Calculated properties

r2SCAN+D3(BJ) run on SrCd2F6 [P-31m] finished: wavenumber of the lowest-lying optical phonon at the Brillouin zone centre (negative if imaginary) = 52.81 cm⁻¹, average electronic part of the relative permittivity = 2.227, polarization-averaged long-wavelength refractive index = 1.492, Δn (ne − no) = -0.050
rigid-ion Morse (force field) run on phenacite-type Zn2GeO4 finished: wavenumber of the lowest-lying optical phonon at the Brillouin zone centre (negative if imaginary) = 68.19 cm⁻¹
PBEsol run on TiNiCuAl [F-43m] finished: wavenumber of the lowest-lying optical phonon at the Brillouin zone centre (negative if imaginary) = 132.4 cm⁻¹, total EPC strength λ = 0.304, mean free path of electrons at 300 K = 5.057 nm
r2SCAN run on TiNb2Mn [Immm] finished: wavenumber of the lowest-lying optical phonon at the Brillouin zone centre (negative if imaginary) = 169.9 cm⁻¹
rVV10 run on 3R-NbS2 [R3m], biaxially strained by +0.5% in the (0001) plane finished: wavenumber of the lowest-lying optical phonon at the Brillouin zone centre (negative if imaginary) = 200.4 cm⁻¹
r2SCAN+D3(BJ) run on Hf2NbSe2Te4 [P3m1], uniaxial strain ∥ [11-20]: +1.5%, transverse dimensions constant finished: wavenumber of the lowest-lying optical phonon at the Brillouin zone centre (negative if imaginary) = 17.35 cm⁻¹
r2SCAN+D3(BJ) run on F [C2/m], at 1.5 GPa finished: wavenumber of the lowest-lying optical phonon at the Brillouin zone centre (negative if imaginary) = 106.9 cm⁻¹
r2SCAN run on Ta2Mn [I4/mmm] finished: wavenumber of the lowest-lying optical phonon at the Brillouin zone centre (negative if imaginary) = 151.4 cm⁻¹
rVV10 run on 3R-MoS2 [R3m] finished: wavenumber of the lowest-lying optical phonon at the Brillouin zone centre (negative if imaginary) = 269.5 cm⁻¹
vdW-DF2 run on SrCu2Ga [C2/m] finished: wavenumber of the lowest-lying optical phonon at the Brillouin zone centre (negative if imaginary) = 39.84 cm⁻¹
optB86b-vdW run on ScCo2In [Fm-3m] finished: wavenumber of the lowest-lying optical phonon at the Brillouin zone centre (negative if imaginary) = 191.5 cm⁻¹
PBEsol run on LaScS3 [Cmcm] finished: wavenumber of the lowest-lying optical phonon at the Brillouin zone centre (negative if imaginary) = 85.14 cm⁻¹